Computed values

Crystal, Functional, Frohlich mass (hole) [m_e], Frohlich mass (electron) [m_e]
wolframite-type NbGaO4, r2SCAN, 2.9, 1.3